Simulation summary

We ran r²SCAN on dysprosium ruthenium silicide (Dy2RuSi2) (C2/m) and found that its lowest energy change on exchanging the positions of two dissimilar atoms is 2.34 eV.

We ran r2SCAN+rVV10 with HSE06 band edges on a vanadium-for-Zn substitution in barium zinc antimonide (Ba2ZnSb2) (Ibam) (at the chemical potential limit most favorable to the defect) and found that its formation energy (charge +3, Fermi level at VBM) is 1.02 eV, its formation energy (charge +2, Fermi level at VBM) is 0.49 eV, its formation energy (charge +1, Fermi level at VBM) is 0.36 eV, its formation energy (charge 0, Fermi level at VBM) is 0.85 eV, its formation energy (charge -1, Fermi level at VBM) is 1.76 eV and its formation energy (charge -2, Fermi level at VBM) is 2.97 eV.

We ran LDA (VWN) on a sheet of LaFI2 (bilayer, 0° twist, I atop La) and found that its calculated E_g (direct) is 2.540 eV.

We ran HSE06 on P on C's site next to Sc on Si's site in 4H-SiC (P63mc) and found that its ε(0/1+) − E_v is 0.30 eV and its E_c − ε(0/1+) is 2.84 eV.

When magnesium manganese germanide (MgMnGe) (P4/nmm) is calculated with r²SCAN, the small-sphere absorption in water over the 400–700 nm range is 11 μm²/μm³ and the small-sphere absorption in water over the 700–1350 nm range is 3.2 μm²/μm³.

When aluminum antimonide (AlSb) (Pa-3) is calculated with WC, the compression modulus is 55 GPa. In experiments on AlSb (zincblende, F-43m), the bulk modulus is 58.2 GPa.

We ran r²SCAN on LaSbO4 (P21/c) and found that its compression modulus is 83 GPa.

We ran r²SCAN on BaYPd2Ga2 intermetallic (P-3m1) and found that its mean Ba Bader volume is 29.1 Å^3, its mean Y Bader volume is 15.0 Å^3, its mean Pd Bader volume is 26.9 Å^3 and its mean Ga Bader volume is 21.6 Å^3.